[HSE06+D3(BJ)] Nb1 S2 Se2 Sn2 Te2 (#8) (remark: doubtful: it includes the strain energy of another functional's geometry): energy of mixing from NbSn2S4Se2 and NbSn2Te4Se2 in the C2/m structure = 7.649 meV/atom